Calculated properties

RaSn2Cl6 (C2/m) by r2SCAN+rVV10 => unit cell volume 543.6 Å³, number of atoms in the cell 18
GaTaO4 (Cmmm) by MS2 => conventional cell volume (Z = 2) 131.0 Å³
orthorhombic Ti6InBi (Amm2, orthorhombic) by PBEsol => conventional cell volume (16 atoms) 285.0 Å³
tetragonal Si2CGe (I-42d, tetragonal) by GFN1-xTB (tight binding) => cell volume V (Z = 4) 257.7 Å³
ZrTiSi (P4/nmm) by LDA => volume of the unit cell (Z = 2) 102.0 Å³, volume per atom 17.00 Å³
InB3N2P2 (P-6m2) by rev-vdW-DF2 => volume of the conventional unit cell (Z = 1) 121.3 Å³
rhombohedral Mo4S7Te (R3m, rhombohedral) by PET-MAD-S 1.6 (machine-learned potential) => unit-cell volume (hexagonal axes) 686.2 Å³, number of formula units Z 3, volume per atom 19.06 Å³
ZrTaGe2 (Pmm2) by LDA => conventional cell volume (4 atoms) 68.96 Å³